Q: What does DFT (r2SCAN) give for ZrEu₄N₄ [C2/c]?
A: The net magnetic moment μ is 3.11 Bohr magnetons per atom.

Q: What does DFT (r2SCAN) give for Ir₆CrW [P4/mmm]?
A: The net magnetic moment μ is 0.27 Bohr magnetons per atom.

Task: estimate the DFT (r2SCAN) result for Cd₂HgO₃ [R3̄m].
Answer: net magnetic moment μ 0.00 Bohr magnetons per atom

Q: What does DFT (r2SCAN) give for CoFeGe₄ [P4/nbm]?
A: The net magnetic moment μ is 0.00 Bohr magnetons per atom.

Task: estimate the r²SCAN+U result for Ba2CaCr2F14 [P2/c].
Answer: net magnetic moment μ 0.21 Bohr magnetons per atom

Task: estimate the DFT-PBEsol result for Sn₂Mn₄Mg₄SiGe [Imm2].
Answer: net magnetic moment μ 0.69 Bohr magnetons per atom

Task: estimate the DFT (r2SCAN) result for Be₁₃Th [Fm3̄c].
Answer: net magnetic moment μ 0.00 Bohr magnetons per atom

Task: estimate the DFT (r2SCAN) result for PtNi₅Ir₄ [Amm2].
Answer: net magnetic moment μ 0.23 Bohr magnetons per atom

Task: estimate the PBE+D3 result for Al₃Ni₂Ce [P6/mmm].
Answer: net magnetic moment μ 0.00 Bohr magnetons per atom

Task: estimate the r²SCAN+rVV10 result for Au₅MoP₄ [P2₁/m].
Answer: net magnetic moment μ 0.00 Bohr magnetons per atom

Q: What does DFT (r2SCAN) give for Sr2MnInS5 [Cmc21]?
A: The net magnetic moment μ is 0.00 Bohr magnetons per atom.

Task: estimate the r²SCAN+rVV10 result for SnAg₂Cs₂Te₂S₂ [C2/c].
Answer: net magnetic moment μ 0.00 Bohr magnetons per atom

Q: What does DFT (r2SCAN) give for Ir₂Si [Pnma]?
A: The net magnetic moment μ is 0.00 Bohr magnetons per atom.

Q: What does DFT (r2SCAN) give for In₂Co₂Rh₄BC [I4/mmm]?
A: The net magnetic moment μ is 0.25 Bohr magnetons per atom.

Task: estimate the DFT-PBEsol result for the (010) facet of Ni₅Pt₆Si [Cmmm] (17.3 Å film).
Answer: net magnetic moment μ 0.31 Bohr magnetons per atom

Task: estimate the mBEEF result for TiTa2CN2 [P3m1].
Answer: net magnetic moment μ 0.12 Bohr magnetons per atom